Calculated properties

* K6SBr2Cl2 in C2/m: r2SCAN+rVV10 mean Bader basin volume (K) 22.4 Å³, mean Bader basin volume (S) 47.0 Å³, mean Bader basin volume (Br) 48.7 Å³, mean Bader basin volume (Cl) 39.8 Å³
* SrVP2O8 in P-1: r2SCAN+U volume 13.4 Å³/atom
* Al8YSr3 in R3m: DFT (r2SCAN) plasma frequency 4.18 eV, rms Fermi velocity 6.16 ×10⁵ m/s, resistivity times mean free path 17.8 ×10⁻¹⁶ Ω m², lowest plasma frequency 3.63 eV, highest plasma frequency 4.43 eV, resistivity times mean free path along best axis 16.0 ×10⁻¹⁶ Ω m²
* I4/mmm Pt2Si(100) on C2/m Gd3BiO3(100): r2SCAN+rVV10 (remark: this method failed a lab check: work of separation) work of separation 2.20 J/m²
* GaZn3AgS5 in P1: DFT (r2SCAN) (remark: signs depend on the cell's orientation) Pockels coefficient (r11) 2.52 pm/V, Pockels coefficient (r21) -1.18 pm/V, Pockels coefficient (r31) -1.16 pm/V, Pockels coefficient (r53) -1.10 pm/V, Pockels coefficient (r62) -1.06 pm/V, Pockels coefficient (r22) 0.28 pm/V
* Ir(110)/GaAs(110) interface: r2SCAN+rVV10 (remark: this method failed a lab check: work of separation) work of separation 3.40 J/m²
* Cu5AgNi2 in C2/m, +2% biaxial (010) strain at constant perpendicular cell length: DFT (PBEsol) (remark: doubtful: the average over energy may be far from the value at the Fermi level itself, and can even change the other way) density of states within about 0.2 eV of the Fermi level 0.570 states/eV per atom
* Zn3InGaO6 in R3m, Ga on In's site, in the growth that favours it most: r2SCAN with HSE06 band edges formation energy with Fermi level at valence band top (charge 0) 0.47 eV
* SrCuSF in P4/nmm, Mg on Cu's site: r2SCAN with HSE06 band edges unpaired electrons (charge +1) 0.00, unpaired electrons (charge 0) 1, unpaired electrons (charge -1) 0.00
* WY6O12 in R-3, absolute temperature 600 K: DFT (r2SCAN) lattice thermal conductivity 2.5 W/(m K), isotopically pure lattice thermal conductivity 2.5 W/(m K), lattice thermal conductivity in 100 nm grains 2.1 W/(m K), lattice thermal diffusivity 0.89 mm²/s, isochoric heat capacity 2.87 MJ/(m³ K), heat capacity weighted anharmonic linewidth percent of frequency 5.5
* Lu7Y8MnO32 in P1: DFT (r2SCAN) (remark: the magnetic order is undecided) net magnetic moment 0.08 μB/atom
* Zr2AsS2 in R-3m: r2SCAN+rVV10 band centre from the Fermi level (filled shells, S 3p) -3.69 eV
* Ni4Hf3Sc in Pm: DFT (r2SCAN) elastic constant (C46) 1.9 GPa
* Al3AgMg2 in P63/mmc: DFT (r2SCAN) nearest neighbours (Al–Al) 2.63 Å, nearest neighbours (Ag–Al) 2.68 Å, nearest neighbours (Mg–Al) 3.10 Å
* CoFeLa2Ge2C in Cm: DFT (r2SCAN) largest spin moment within a sphere 1.77 μB
* SrZn2GeSi in I4mm: DFT (PBEsol) volume 19.1 Å³/atom